α-quartz silicon dioxide (P3221), F_O–Zr_Si center by HSE → total magnetisation (charge state +1) 0 Bohr magnetons, total magnetisation (charge state -1) 0 Bohr magnetons
aluminum nitride (AlN), C_N–Mg_Al center by HSE (remark: C_N–Mg_Al(+4) can rearrange into a lower defect; C_N–Mg_Al(+4) may not be converged) → total magnetisation (charge state +4) 0 Bohr magnetons
monoclinic hafnium dioxide, Ba_Hf–Zr_Hf center by HSE (remark: the host may rearrange around Ba_Hf–Zr_Hf(+1); a lower state of Ba_Hf–Zr_Hf(+1) may be missing) → total magnetisation (charge state +1) 1 Bohr magnetons